Computed values

| crystal | functional | shortest interfacial contact distance [Å] | interface dipole [eV] |
|---|---|---|---|
| cubic TiN(100) on wurtz-stannite Cu$_{2}$HgSiS$_{4}$(010) | r2SCAN+rVV10 | 2.64 | -1.98 |
| cubic LaPd$_{3}$(110) on rhombohedral BaTiO$_{3}$(11-20) | r2SCAN+rVV10 | 2.52 | -0.06 |
| L21 Co$_{2}$MnAl(111) on fluorite ThO$_{2}$(111) | r2SCAN+rVV10 | 1.85 | 1.30 |
| bcc Mo(100) on PbFCl-type BaHBr(001) | r2SCAN+rVV10 | 2.77 | 0.633 |
| rhombohedral Ti$_{8}$C$_{5}$(01-12) on PuBr3-type DyCl$_{3}$(001) | r2SCAN+rVV10 | 2.41 | -0.699 |
| Pm-3m HoTl(110) on Pnma GeS(001) | r2SCAN+rVV10 | 2.61 | -0.40 |
| hexagonal Ti$_{5}$Si$_{3}$(10-10) on monoclinic MgWO$_{4}$(110) | r2SCAN+rVV10 | 1.97 | -0.975 |
| bcc K(110) on orthorhombic Sc$_{2}$Se$_{3}$(001) | r2SCAN+rVV10 | 3.17 | -1.99 |